[r2SCAN+rVV10] PtRh2Te6 in P-31m: energy above hull (E_hull) = 12 meV atom⁻¹, cohesive energy = 4.10 eV/atom, DOS at the Fermi level = 0.37 per eV per atom, Sommerfeld parameter γ from the bare DOS at E_F = 7.92 mJ/(mol K²), crystal density = 8.84 g/cm^3, formation energy with SOC = -0.449 eV/atom
[PBEsol+DMFT] Y2CoNi4Si3 in P-4m2, on the lattice of Y2CoNi4Ge3: coefficient of the T-linear term in the electronic heat capacity = 52.53 mJ/(mol K²)
[r²SCAN] La2Rh3AuGa4 in P-4m2: energy above hull (E_hull) = 62 meV atom⁻¹, cohesive energy = 4.70 eV/atom, DOS at the Fermi level = 0.81 per eV per atom, Sommerfeld parameter γ from the bare DOS at E_F = 19.1 mJ/(mol K²), crystal density = 9.15 g/cm^3, formation energy with SOC = -0.811 eV/atom
[PBEsol+DMFT] SmCo3B2 in P6/mmm: coefficient of the T-linear term in the electronic heat capacity = 9.714 mJ/(mol K²)
[r²SCAN] Y₃NiRu in Pmmn, No. 59: energy above hull (E_hull) = 70 meV atom⁻¹, cohesive energy = 4.94 eV/atom, DOS at the Fermi level = 0.78 per eV per atom, Sommerfeld parameter γ from the bare DOS at E_F = 9.15 mJ/(mol K²), crystal density = 6.21 g/cm^3
[PBEsol+DMFT] Ti₄MoSi₃ in Cmmm, No. 65, P = 2 GPa: coefficient of the T-linear term in the electronic heat capacity = 21.376 mJ/(mol K²)
[r²SCAN] Pd₇Cu in Fm-3m, No. 225: energy above hull (E_hull) = 0.0 meV atom⁻¹, cohesive energy = 4.10 eV/atom, DOS at the Fermi level = 1.20 per eV per atom, Sommerfeld parameter γ from the bare DOS at E_F = 22.72 mJ/(mol K²), crystal density = 11.53 g/cm^3
[GGA-PBEsol] NbVMn₂ in Fm-3m, No. 225: lowest ω_opt(Γ) (< 0 if imaginary) = 242.6 cm⁻¹, mean coefficient of linear thermal expansion at T = 300 K = 6.366 ppm/K, mode-averaged Grüneisen parameter at T = 300 K = 1.593, constant-pressure heat capacity at 300 K = 91.64 J/(mol K), standard entropy at 298.15 K = 98.60 J/(mol K)
[r²SCAN] Nb₂GaB in P6₃/mmc, No. 194: energy above hull (E_hull) = 110 meV atom⁻¹, cohesive energy = 6.01 eV/atom, DOS at the Fermi level = 0.24 per eV per atom, Sommerfeld parameter γ from the bare DOS at E_F = 2.24 mJ/(mol K²), crystal density = 7.31 g/cm^3
[r²SCAN] Y₃NiPdCuAl₃ in P-6, No. 174: energy above hull (E_hull) = 0.0 meV atom⁻¹, cohesive energy = 4.65 eV/atom, DOS at the Fermi level = 0.65 per eV per atom, Sommerfeld parameter γ from the bare DOS at E_F = 13.86 mJ/(mol K²), crystal density = 5.60 g/cm^3
[PBEsol+DMFT] AuVSe₂ in R-3m, No. 166, P = 15 GPa: coefficient of the T-linear term in the electronic heat capacity = 5.024 mJ/(mol K²)
[PBEsol+DMFT] LaScMn6Rh6P8 in P-6m2: coefficient of the T-linear term in the electronic heat capacity = 83.64 mJ/(mol K²)
[PET-OMAD-S (machine-learned potential)] RbLaSe₂ in R-3m, No. 166: lowest ω_opt(Γ) (< 0 if imaginary) = 69.56 cm⁻¹, mean coefficient of linear thermal expansion at T = 300 K = 10.53 ppm/K, mode-averaged Grüneisen parameter at T = 300 K = 0.870, constant-pressure heat capacity at 300 K = 98.72 J/(mol K), standard entropy at 298.15 K = 186.08 J/(mol K)
[PBEsol+DMFT] Rh₂Cu₃ in I4/mmm, No. 139: coefficient of the T-linear term in the electronic heat capacity = 28.865 mJ/(mol K²)
[PBEsol+DMFT] LaFeAl₄ in Pmma, No. 51: coefficient of the T-linear term in the electronic heat capacity = 9.138 mJ/(mol K²)
[r2SCAN+rVV10] RbEu₂Br₅ in I4/mcm, No. 140: S_vib(50 K) = 76.8 J/(mol K), S_vib(100 K) = 179.2 J/(mol K), S_vib(200 K) = 307.2 J/(mol K), S_vib(298 K) = 384.8 J/(mol K), S_vib(600 K) = 522.4 J/(mol K), S_vib(1000 K) = 624.8 J/(mol K)
[r²SCAN] CaBe₂Ge₂ in P4/nmm, No. 129: energy above hull (E_hull) = 28 meV atom⁻¹, cohesive energy = 3.80 eV/atom, DOS at the Fermi level = 0.14 per eV per atom, Sommerfeld parameter γ from the bare DOS at E_F = 1.60 mJ/(mol K²), crystal density = 4.27 g/cm^3; vs experiment: density = 4.21 g/cm³ (CaBe2Ge2 type, X-ray diffraction)
[r²SCAN] Ba₄SrCa₄ in I4/mmm, No. 139: energy above hull (E_hull) = 45 meV atom⁻¹, cohesive energy = 2.00 eV/atom, DOS at the Fermi level = 1.04 per eV per atom, Sommerfeld parameter γ from the bare DOS at E_F = 22.14 mJ/(mol K²), crystal density = 2.67 g/cm^3
[r²SCAN] SrNiRh in Imma, No. 74: energy above hull (E_hull) = 36 meV atom⁻¹, cohesive energy = 4.10 eV/atom, DOS at the Fermi level = 0.62 per eV per atom, Sommerfeld parameter γ from the bare DOS at E_F = 4.38 mJ/(mol K²), crystal density = 7.76 g/cm^3
[r2SCAN+U] Sc₂AlMoO₆ in R3, No. 146: C_V at 50 K = 12 J/(mol K), C_V at 100 K = 54 J/(mol K), C_V at 200 K = 137 J/(mol K), C_V at 298 K = 184 J/(mol K), C_V at 600 K = 229 J/(mol K), C_V at 1000 K = 242 J/(mol K)
[PBEsol+DMFT] Hf2MoC3 in P-3m1: coefficient of the T-linear term in the electronic heat capacity = 3.654 mJ/(mol K²)
[r²SCAN] Ge₃O₄ in Pbam, No. 55: S_vib(50 K) = 9.1 J/(mol K), S_vib(100 K) = 35.0 J/(mol K), S_vib(200 K) = 91.0 J/(mol K), S_vib(298 K) = 139.3 J/(mol K), S_vib(600 K) = 245.7 J/(mol K), S_vib(1000 K) = 331.1 J/(mol K)
[r²SCAN] La3Sc in Pm-3m: energy above hull (E_hull) = 48 meV atom⁻¹, cohesive energy = 3.91 eV/atom, DOS at the Fermi level = 1.16 per eV per atom, Sommerfeld parameter γ from the bare DOS at E_F = 10.92 mJ/(mol K²), crystal density = 5.67 g/cm^3
[PBEsol+DMFT] Ru₃Zn in P4/mmm, No. 123, in the unit cell of Co₃Zn: coefficient of the T-linear term in the electronic heat capacity = 9.848 mJ/(mol K²)